GePb8C3 [P3m1], (0001) biaxial strain, ε = -1% by rev-vdW-DF2 (remark: doubtful) → energy difference ΔE with respect to the unstrained lattice 1.772 meV per atom
LaNiO2 [P4/mmm], -2.4% biaxial strain in the (001) plane by HSEsol (remark: doubtful) → energy difference ΔE with respect to the unstrained lattice 18.87 meV per atom, mean in-plane stress σ_∥ (positive = tensile) -10.95 GPa
Ba2MgUO6 [Fm-3m], +2% biaxial strain in the (111) plane by r2SCAN+SOC → energy difference ΔE with respect to the unstrained lattice 8.295 meV per atom, mean in-plane stress σ_∥ (positive = tensile) 4.397 GPa
coesite (SiO2), (100) biaxial strain, ε = +2% by non-SCC DFTB (tight binding) → energy difference ΔE with respect to the unstrained lattice 5.626 meV per atom, mean in-plane stress σ_∥ (positive = tensile) 4.413 GPa
Nb3VO8 [Pmmm], uniaxially strained by -2.4% along [100], zero transverse strain by DFT (PBEsol) (remark: doubtful) → energy difference ΔE with respect to the unstrained lattice 7.025 meV per atom, uniaxial stress (tension positive) -8.340 GPa
ordered Hf0.5Zr0.5Mn2 [F-43m], under uniaxial strain of -0.5% in the [110] direction by PET-OMat-S (machine-learned potential) → energy difference ΔE with respect to the unstrained lattice 0.104 meV per atom, uniaxial stress (tension positive) -0.442 GPa
V2IrC [R3m], uniaxially strained by +1% along [11-20], zero transverse strain by PET-OMat-S (machine-learned potential) → energy difference ΔE with respect to the unstrained lattice 1.650 meV per atom, uniaxial stress (tension positive) 4.426 GPa
Al4NP3 [Amm2], +1.5% biaxial strain in the (001) plane by DFT (PBEsol) → energy difference ΔE with respect to the unstrained lattice 2.844 meV per atom, mean in-plane stress σ_∥ (positive = tensile) 1.804 GPa
anti-K2NiF4-type Ca4As2O, (100) biaxial strain, ε = -1.5% by PET-MAD-S 1.6 (machine-learned potential) → energy difference ΔE with respect to the unstrained lattice 4.832 meV per atom, mean in-plane stress σ_∥ (positive = tensile) -2.367 GPa
AlBN2 [P3m1], (0001) biaxial strain, ε = +1% by DFT (PBEsol) → energy difference ΔE with respect to the unstrained lattice 2.717 meV per atom, mean in-plane stress σ_∥ (positive = tensile) 5.306 GPa
Be2Hg4TeSe5 [Cm], -4.5% equibiaxial strain in (001), other strain components zero by DFT (r2SCAN) → energy difference ΔE with respect to the unstrained lattice 45.76 meV per atom, mean in-plane stress σ_∥ (positive = tensile) -6.946 GPa
Ca2Ni3As [R-3m], [0001]–[11-20] shear strain: +3.6% by PET-MAD-S 1.6 (machine-learned potential) → energy difference ΔE with respect to the unstrained lattice 2.016 meV per atom, shearing stress 1.166 GPa
Cs4BaSr3Bi4 [I-42m], +1.6% equibiaxial strain in (001), other strain components zero by PET-OMat-S (machine-learned potential) → energy difference ΔE with respect to the unstrained lattice 2.204 meV per atom, mean in-plane stress σ_∥ (positive = tensile) 0.399 GPa
33R-SiC [R3m], (11-20) biaxial strain, ε = -0.5% by Tersoff (force field) → energy difference ΔE with respect to the unstrained lattice 0.877 meV per atom, mean in-plane stress σ_∥ (positive = tensile) -2.893 GPa
Cu2ZnSnSSe3 [P1], -1% uniaxial strain along [001] by DFT (PBEsol) → energy difference ΔE with respect to the unstrained lattice 0.507 meV per atom, uniaxial stress (tension positive) -0.717 GPa
rock-salt SrO, under uniaxial strain of -1.6% in the [111] direction by PET-MAD-S 1.6 (machine-learned potential) → energy difference ΔE with respect to the unstrained lattice 1.878 meV per atom, uniaxial stress (tension positive) -2.140 GPa